Calculated properties

According to GGA-PBEsol, SrCaMg₄Sb₄ in P2/m, monoclinic has a volume of the unit cell of 287.0 Å³, a number of atoms in the cell of 10 and a volume per atom of 28.70 Å³.
According to GGA-PBEsol, Ti3Ru2 in P4/mmm has a volume of the unit cell (Z = 2) of 145.8 Å³.